Simulation summary

Compound & Space group & Method & n_i at 300 K [per cm³] & n_i at 600 K [per cm³] & n_i at 900 K [per cm³] \\
\hline
hafnium copper germanide (HfCuGe) & I4/mmm & HSE06 with spin–orbit coupling & 4.9e+21 & 4.9e+21 & 5e+21 \\